Simulation summary

Within r2SCAN, TiV4Ru5 (space group P4/mmm) is found to have a minimum V–Ru interatomic distance of 2.60 Å and a minimum Ti–Ru interatomic distance of 2.63 Å.
Within r²SCAN+U, BaCoF5 (space group C2/m) is found to have a minimum Co–F interatomic distance of 1.83 Å and a minimum Ba–F interatomic distance of 2.75 Å.
Within r2SCAN, CaZn2Al4 (space group Cmmm) is found to have a smallest zinc–zinc separation d_min of 2.45 Å, a minimum Zn–Al interatomic distance of 2.56 Å and a minimum Ca–Zn interatomic distance of 3.16 Å.
Ta3RuB7 (space group Cmcm) was studied in r2SCAN, where its smallest boron–boron separation d_min equals 1.67 Å, its minimum Ru–B interatomic distance equals 2.21 Å and its minimum Ta–B interatomic distance equals 2.35 Å.